compound & space group & case & functional & remark & result & measured \\
\hline
tetragonal BaRhZnGa₂ & P4/mmm & - & DFT (r2SCAN) & - & absorption cross section per particle volume (C_abs/V) for a small sphere immersed in water, 400 to 700 nm 11 μm²/μm³; absorption cross section per particle volume (C_abs/V) for a small sphere immersed in water, 700 to 1350 nm 4.0 μm²/μm³ & - \\
CaNd3Te4 & Pm-3m & - & DFT (r2SCAN) & - & energy width ΔE of the transparent range above the lowest plasmon resonance 0.00 eV; width of the photon-energy range with indefinite permittivity 0.00 eV; CIELAB chroma 28; lightness L* 36; a* 19; CIELAB b* -20 & - \\
monoclinic NaErO₂ & C2/c & Cr dopant on an Er site, crystallographic site 4e, x/a = 0, y/b = 0.31, z/c = 0.25 & hybrid DFT (HSE06) & 4f levels left out & ε(2+/+) − E_v 0.64 eV; E_c − ε(2+/+) 5.24 eV; ε(+/0) − E_v 1.46 eV; E_c − ε(+/0) 4.42 eV; ε(0/-) − E_v 4.22 eV; E_c − ε(0/-) 1.65 eV & - \\
Sr4Hf3O10 & I4/mmm & - & DFT (r2SCAN) & - & theoretical lowest direct bandgap including spin-orbit interaction 4.37 eV & - \\
orthorhombic NiRhO₂ & Pmmm & - & r²SCAN+U & - & imaginary dielectric function ε_2 (interband only) at 3 eV 9.0; imaginary dielectric function ε_2 (interband only) at 5 eV 2.8 & - \\
trigonal Pt₂PdMn₃ & P3m1 & - & r²SCAN+rVV10 & not the ground state & theoretical band gap E_g 0.00 eV & - \\
orthorhombic Y₅Co₅Ga & Cmcm & - & DFT (r2SCAN) & - & largest sphere-integrated spin magnetic moment 1.45 μB; energy of the lowest competing magnetic order relative to the lowest altermagnetic order -42 meV per magnetic atom & - \\
rhombohedral Cu₇MgRh₆O₁₄ & R-3 & double counting: following, bands: pbesol, kelvin: 600 & PBEsol+DMFT at 600 K with no U on the anions & - & magnetic-ion PDOS normalized to the total DOS at the poorer DMFT gap edge (0 when the gap is absent or determined by a wide band) 0.00 % & - \\
tetragonal KMoPO₅Cl & P4/nmm & (1 0 0) face, 9.7 Å slab & HISS & - & net magnetization 0.11 μB per atom & - \\
tetragonal ThRhSi₃ & I4mm & - & DFT (r2SCAN) & - & λ 0.44; percentage of the electron-phonon coupling constant λ from the three lowest branches 24 %; SC transition temperature (Tc) 0.63 K; superconducting critical temperature T_c (anisotropic calculation) 0.67 K; critical temperature T_c estimated with McMillan's equation 0.76 K; Allen–Dynes T_c 0.78 K & superconducting temperature 1.76 K (tI10) \\
CaMgAg & Pnma & - & DFT (r2SCAN) & - & electric field gradient V_zz at Ca 1.12 ×10²¹ V/m²; quadrupole asymmetry parameter for calcium 0.33; size of the Ca NMR quadrupolar coupling C_Q 1.11 MHz; max. NQR freq. (Ca) 0.234 MHz; electric field gradient V_zz at Mg -0.48 ×10²¹ V/m²; quadrupole asymmetry parameter for magnesium 0.05 & - \\
monoclinic AgBiSn₂S₄ & P2/m & - & DFT (r2SCAN) & - & imaginary dielectric function ε_2 (interband only) at 3 eV 14; imaginary dielectric function ε_2 (interband only) at 5 eV 6.9 & - \\
F-43m TiCoSb(110) on R-3m BaGeF6(01-12) & - & - & r²SCAN+rVV10 & - & separation work 0.631 J m-2; smallest cross-interface atomic separation 2.05 Å; interface dipole Δ 0.690 eV & - \\
trigonal KAgTeF₆ & P3 & - & DFT (r2SCAN) & - & average Bader volume of K 18.2 Å³; average Bader volume of Ag 22.7 Å³; average Bader volume of Te 13.9 Å³; average Bader volume of F 14.2 Å³ & - \\
tetragonal MnNi₆In & P4/mmm & - & DFT (r2SCAN) & - & L* 84; a* 1; colour coordinate b* 4; chroma C* 4 & - \\
triclinic LiMnAs₂O₇ & P1 & - & r²SCAN+U & - & average Bader volume of Li 3.4 Å³; average Bader volume of Mn 7.9 Å³; average Bader volume of As 7.4 Å³; average Bader volume of O 14.5 Å³ & - \\
hexagonal Ti₅Ga₃Al & P6₃/mcm & - & DFT (r2SCAN) & - & average Bader volume of Ti 12.3 Å³; average Bader volume of Ga 21.4 Å³; average Bader volume of Al 17.6 Å³ & - \\
cubic Ni₃ZnGa₃ & Ia-3d & - & DFT (r2SCAN) & - & ΔH_f -0.39 eV/atom & - \\
NaCl-type SrS & - & - & DFT (r2SCAN) & - & highest zone-centre mode frequency (LO/TO splitting included) 289 cm^-1; longitudinal-optical (LO) phonon frequency at the Brillouin zone center 289 cm^-1 & zone-centre LO phonon 284 cm⁻¹ (NaCl type) \\
monoclinic CrV₂Te₆ & C2/m & - & r²SCAN+rVV10 & - & net magnetization 0.58 μB per atom & - \\
tetragonal MgNbPt₂ & P4/mmm & - & DFT-PBEsol & - & ρ × λ (directional average) 12.59 10⁻¹⁶ Ω m²; basal-plane ρλ 12.66 10⁻¹⁶ Ω m²; bulk resistivity × MFP, c direction 12.45 10⁻¹⁶ Ω m²; VRH Poisson's ratio 0.268; polycrystalline longitudinal sound velocity 4.760 km s⁻¹; aggregate shear-wave velocity V_S 2.678 km s⁻¹ & - \\
cubic ZnRh₂In & Fm-3m & - & PBEsol+D3(BJ)-ATM & - & lowest zone-center optical phonon frequency (negative if imaginary) 181.0 cm^-1 & - \\
BaSrInWO6 & C2/c & - & r²SCAN+U & - & paramagnetic Curie temperature θ_p -4.0 K & - \\
BaIrO3 & Pm-3m & - & revPBE & - & net magnetization 0.00 μB per atom & BaIrO3 (9R, C2/m): saturation moment per atom 0.006 μB (single crystal, weak ferromagnetism, approximate, below Tc) \\